With r2SCAN+rVV10, we obtain for ordered Ba₂.₅Sr₀.₅Bi₂ (C2/m, No. 12) a mean Bader basin volume V_Bader of Ba of 33.8 Å^3, a mean Bader basin volume V_Bader of Sr of 25.5 Å^3 and a mean Bader basin volume V_Bader of Bi of 64.7 Å^3. Calculations on SrMg₆Au₄ (P6̄m2, No. 187) with r2SCAN yield a mean Bader basin volume V_Bader of Sr of 20.6 Å^3, a mean Bader basin volume V_Bader of Mg of 7.2 Å^3 and a mean Bader basin volume V_Bader of Au of 42.1 Å^3. Calculations on SnV₂Br₆ (C2/m, No. 12) with r2SCAN+U+rVV10 yield a mean Bader basin volume V_Bader of Sn of 23.1 Å^3, a mean Bader basin volume V_Bader of V of 12.4 Å^3 and a mean Bader basin volume V_Bader of Br of 34.9 Å^3. Calculations on C₁₂H₁₂N₂Te₂ (P1̄, No. 2) with r2SCAN+rVV10 yield a mean Bader basin volume V_Bader of C of 10.1 Å^3, a mean Bader basin volume V_Bader of H of 6.7 Å^3, a mean Bader basin volume V_Bader of N of 14.7 Å^3 and a mean Bader basin volume V_Bader of Te of 38.4 Å^3. With r2SCAN, we obtain for HfIrSn (P6̄2m, No. 189) a mean Bader basin volume V_Bader of Hf of 13.9 Å^3, a mean Bader basin volume V_Bader of Ir of 24.3 Å^3 and a mean Bader basin volume V_Bader of Sn of 18.8 Å^3. With r2SCAN, we obtain for Au₈Zn₂Si (Immm, No. 71) a mean Bader basin volume V_Bader of Au of 19.3 Å^3, a mean Bader basin volume V_Bader of Zn of 11.5 Å^3 and a mean Bader basin volume V_Bader of Si of 10.2 Å^3. With r2SCAN+rVV10, we obtain for Mg₂GeTe₄ (Pnma, No. 62) a mean Bader basin volume V_Bader of Mg of 6.8 Å^3, a mean Bader basin volume V_Bader of Ge of 20.3 Å^3 and a mean Bader basin volume V_Bader of Te of 44.5 Å^3. With r2SCAN, we obtain for NiZr₃S₆ (R3̄, No. 148) a mean Bader basin volume V_Bader of Ni of 10.9 Å^3, a mean Bader basin volume V_Bader of Zr of 12.6 Å^3 and a mean Bader basin volume V_Bader of S of 24.7 Å^3. Calculations on NaInSeS (I212121) with r2SCAN+rVV10 yield a mean Bader basin volume V_Bader of Na of 10.5 Å^3, a mean Bader basin volume V_Bader of In of 19.8 Å^3, a mean Bader basin volume V_Bader of Se of 42.2 Å^3 and a mean Bader basin volume V_Bader of S of 37.1 Å^3. Calculations on Ti₃NSe (Cmcm, No. 63) with r2SCAN yield a mean Bader basin volume V_Bader of Ti of 10.9 Å^3, a mean Bader basin volume V_Bader of N of 11.9 Å^3 and a mean Bader basin volume V_Bader of Se of 22.4 Å^3. Calculations on Sc₂Ru₅GeSi₂ (P4/mbm, No. 127) with r2SCAN yield a mean Bader basin volume V_Bader of Sc of 10.3 Å^3, a mean Bader basin volume V_Bader of Ru of 18.6 Å^3, a mean Bader basin volume V_Bader of Ge of 13.9 Å^3 and a mean Bader basin volume V_Bader of Si of 9.8 Å^3. Calculations on Y₂RhSi₂ (P4/mbm, No. 127) with r2SCAN yield a mean Bader basin volume V_Bader of Y of 15.4 Å^3, a mean Bader basin volume V_Bader of Rh of 24.2 Å^3 and a mean Bader basin volume V_Bader of Si of 20.3 Å^3.